The point defect Va_Ag in Ag2CdZn3Ga2S8 (P1, #1) (1a site (0, 0, 0), most favorable growth conditions for the defect) was studied in r2SCAN with HSE06 band edges (remark: further charges may be stable), where its E_form (EF at midgap) equals 0.25 eV.

Within r2SCAN with HSE06 band edges, the point defect Ga_Al in GaAl3As4 (P-43m, #215) (at the allowed chemical potentials that minimize its formation energy) is found to have an E_form (EF at midgap) of 0.00 eV.

Within r2SCAN with HSE06 band edges, the point defect N_Se in 4M-yttrium fluoroselenide (2e site at (0.59, 0.25, 0.77), most favorable growth conditions for the defect) is found to have an E_form (EF at midgap) of 1.47 eV.

Within r2SCAN+rVV10 with HSE06 band edges, the point defect Fe_Na in CsNaTe (P4/nmm, #129) (at the allowed chemical potentials that minimize its formation energy) is found to have an E_form (EF at midgap) of 1.24 eV.

Within r2SCAN with HSE06 band edges, the point defect Li_Zn in MgCd2ZnO4 (Imma, #74) (at the allowed chemical potentials that minimize its formation energy) (remark: further charges may be stable) is found to have an E_form (EF at midgap) of 0.48 eV.

Within r2SCAN+rVV10 with HSE06 band edges, a vanadium-for-Zn substitution in Ba2ZnBi2 (Ibam, #72) (at the allowed chemical potentials that minimize its formation energy) is found to have an E_form (EF at midgap) of 0.91 eV.

The point defect H_i in K3Al2As3 (P21/m, #11) (at the allowed chemical potentials that minimize its formation energy) was studied in r2SCAN+rVV10 with HSE06 band edges, where its E_form (EF at midgap) equals 1.40 eV.

The point defect O_S in RbPt2S3 (R-3m, #166) (at the allowed chemical potentials that minimize its formation energy) was studied in r2SCAN with HSE06 band edges, where its E_form (EF at midgap) equals 1.60 eV.